First-principles data

r²SCAN+rVV10 predicts that La3BiPN (P21/m) has an EFG tensor eigenvalue Vzz for N of -1.36 ×10²¹ V/m², an asymmetry parameter of the electric field gradient at N of 0.24, a magnitude of CQ(N) of 0.674 MHz and a highest nuclear quadrupole resonance frequency of nitrogen of 0.546 MHz.
r2SCAN meta-GGA predicts that ordered GaP0.8Sb0.2 (I-4m2, no. 119) has a lowest q = 0 optical phonon frequency ν_opt (minus sign if imaginary) of 58.17 cm⁻¹.
r2SCAN meta-GGA gives BaCu2Si2 (Cmcm, no. 63) an average Bader volume of Ba of 27.9 Å3, an average Bader volume of Cu of 15.4 Å3 and an average Bader volume of Si of 22.6 Å3.
HSE06 hybrid DFT predicts that Ti2PdZn (I4/mmm, no. 139) (remark: without LO-TO splitting) has a highest Γ-point phonon frequency of 280 cm⁻¹.
r2SCAN meta-GGA gives Ni3Ga2Zn (P-3m1) a room-temperature resistivity of 10 micro-ohm cm.
r²SCAN+rVV10 gives CuTiS2 (Pmn21, no. 31) (remark: the magnetic order is undecided) a net magnetization of 0.0 μB/atom.
r2SCAN meta-GGA gives BiNb3(PO4)6 (R3) a powder SHG coefficient of 1.58 pm/V, a maximum second-order NLO coefficient d for co-polarized fundamental and SH waves of 2.17 pm/V and a nonlinear optical Miller delta δM of 0.113 pm/V.
r2SCAN meta-GGA gives MgInAlO4 (P4122, no. 91) (T = 300 K) a third-order anharmonic force in classically sampled thermal configurations as a percent of the harmonic force of 14, a 4ph percentage of the scattering rate of heat-carrying modes of 2 and a coherences' conductivity κC as a percentage of total lattice thermal conductivity of 4.
r2SCAN meta-GGA gives V4Ru5Zn (R-3m, no. 166) (remark: the magnetic order is undecided) a net magnetization of 0.1 μB/atom.
the learned potential PET-MAD, at its own relaxed structure and not DFT's predicts that Ga10B11 (P1, no. 1) has a MLIP-relaxed volume of 13.32 Å³/atom, a MLIP formation energy (MLIP-relaxed structures) of 0.244 eV per atom and a MLIP energy above competing phases (MLIP-relaxed structures) of 244 meV per atom.
r2SCAN meta-GGA predicts that Rb3PbF7 (Cm, no. 8) has an effective mass of electrons of 1.20 m_e.
r²SCAN and HSE06 predicts that La3CuO6 (Cmc21, no. 36) has a max. thickness-shear k² of 0.2 %, a highest transverse thin-film piezoelectric coefficient e31,f of 0.38 C m⁻² and a max. energy harvesting FoM of 0.83 GPa.
HSE06 hybrid DFT predicts that Ga4SnSb2Te (I-42m) has a calculated smallest valence-to-conduction band separation at the same k-point of 0.66 eV, a density of 5.41 g/cm3 and an E_compound − E_competing phases of 18 meV per atom.
r2SCAN meta-GGA predicts that strontium metavanadate (SrV2O6) (Pnma, no. 62) has a pressure derivative of the highest mode frequency of 1.7 cm-1/GPa, a −∂ln ν/∂ln V for the topmost phonon mode of 0.12, a minimum of −∂ln ωi/∂ln V over modes with ωi ≥ 50 cm-1 of -0.37 and a bulk modulus of elasticity of 78 GPa.
r2SCAN meta-GGA predicts that Hf2TiWAl3 (P6mm, no. 183) has a r2SCAN full-QHA average linear CTE at 300 K of 8.0 ppm/K and a degree of cancellation of the positive thermal expansivity contribution by negative-γ phonon modes at T = 300 K (r2SCAN meta-GGA) of 0.00 %.
r²SCAN+SOC gives holes in Ca2ZrTiGe2O10 (P-1, no. 2) a thermoelectric power at 300 K and a carrier density of 1e+18 cm⁻³ of 677 μV K⁻¹, a thermoelectric power at 300 K and a carrier density of 1e+19 cm⁻³ of 479 μV K⁻¹, a thermoelectric power at 300 K and a carrier density of 1e+20 cm⁻³ of 283 μV K⁻¹ and a thermoelectric power at 300 K and a carrier density of 1e+21 cm⁻³ of 111 μV K⁻¹.
phonons alone in r²SCAN, at 300 K predicts that Ti2NbB6 (R-3m, no. 166) has an electronic mean free path ℓ at T = 300 K calculated with r²SCAN of 18.3 nm.
r²SCAN+rVV10 gives C16H10ClNO2 (P-1, no. 2) a calculated bandgap energy of 2.4 eV.
r2SCAN meta-GGA gives Ba2Sr3In4 (P-3m1, no. 164) a per-atom electron population of the occupied Ba(5p) states of 6.0, a centre of gravity of the occupied Ba 5p states with respect to the Fermi energy of -14.14 eV, a per-atom electron population of the occupied In(5s) states of 1.6, a centre of gravity of the occupied In 5s states with respect to the Fermi energy of -5.15 eV, a per-atom electron population of the occupied In(5p) states of 2.8 and a centre of gravity of the occupied In 5p states with respect to the Fermi energy of -1.18 eV.
r²SCAN+rVV10 gives C12H12F6N2O4Si (P21/c) a cell volume per atom of 9 Å³/atom.
HSE06 hybrid DFT gives KYS2 (P63/mmc, no. 194) a calculated direct gap Eg,dir of 4.015 eV.
r²SCAN+U shifted to the HSE06 gap predicts that LaNiPoO6 (C2, no. 5) has a calculated absorption threshold measured from the band-gap energy of 0.12 eV, an optical absorption edge at 10 μm⁻¹ (direct transitions only) of 2.91 eV, a direct optical absorption coefficient α at λ = 589 nm of 0.00 per μm and an ideal solar cell efficiency for a 0.5 μm thick absorber with direct absorption only of 7.2 %.
SCAN0 gives yttrium oxytelluride (Y2O2Te) (I4/mmm, no. 139) (ε = +1.6% along [100], all other strain components zero) a calculated direct gap Eg,dir of 3.904 eV.
r2SCAN meta-GGA gives Ba2RuPtGa6 (R-3m, no. 166) an EFG tensor eigenvalue Vzz for Ba of -8.13 ×10²¹ V/m², an asymmetry parameter of the electric field gradient at Ba of 0.00, a magnitude of CQ(Ba) of 46.4 MHz, a highest nuclear quadrupole resonance frequency of barium of 23.2 MHz and an asymmetry parameter of the electric field gradient at Ru of 0.00.
HSE06 fit to orders predicts that CuFe2O2F4 (P42/mnm, no. 136) (transition: Néel) has a mean-field T_N from exchange constants fitted to magnetic orderings in HSE06 of 307 K, a HSE06 Weiss constant from a fit to ordered spin states of -213 K, a width of the magnon spectrum from mapping HSE06 energies of magnetic orders onto a spin model of 155 meV and a spin-wave velocity vsw from exchange constants fitted to magnetic orders in HSE06 of 9.1 km/s.
r2SCAN meta-GGA predicts that a neutral Nb monovacancy in WC-type niobium nitride (P-6m2, no. 187) (niobium-rich environment) has a formation energy of the unrelaxed defect of 5.03 eV and a Δμ_tot of 0.0 μ_B.
r²SCAN+rVV10 predicts that NaCl-type lanthanum antimonide has an orientation-averaged linear expansion coefficient α(300 K) of 9.4 ppm/K, a mean coefficient of linear thermal expansion from 300 to 1000 K of 9.5 ppm/K, a mean linear CTE at 300 K (full QHA) of 9.8 ppm/K, an electronic part of the thermal expansion of -0.1 ppm/K, a Gruneisen constant at 300 K of 1.37 and a thermal pressure coefficient at 300 K of 1.6 MPa/K.
r2SCAN meta-GGA predicts that Pd12Pt6Sn (R-3, no. 148) has a ρ × λ (worst axis) of 12.4 ×10⁻¹⁶ Ω m² and a degree of transport spin polarisation of 7 %.
r²SCAN+rVV10 gives a PtCoO2(11-20)/magnesium antimonate (100) stack (remark: this method failed a lab check: work of separation) a work of interfacial separation of 1.37 J m-2.
r2SCAN meta-GGA gives Ti6ON2 (P-31m, no. 162) a density of 4.99 g/cm3, an E_compound − E_competing phases of 15 meV per atom, a cohesive energy of 6.12 eV per atom and a total DOS at the Fermi energy of 0.67 per eV per atom.
r²SCAN shifted to the HSE06 gap predicts that potassium orthosilicate (K4SiO4) (P21/c, no. 14) has an optical absorption edge at 1 μm⁻¹ (direct transitions only) of 5.69 eV, a calculated absorption threshold measured from the band-gap energy of 1.04 eV, an optical absorption edge at 10 μm⁻¹ (direct transitions only) of 6.17 eV, a direct optical absorption coefficient α at λ = 589 nm of 0.00 per μm and an ideal solar cell efficiency for a 0.5 μm thick absorber with direct absorption only of 0.0 %.
r²SCAN+rVV10 predicts that Na6AuBr8 (I4/mmm, no. 139) has an ab-plane hole mass of 17 m_e and a mh* along c of 6.1 m_e.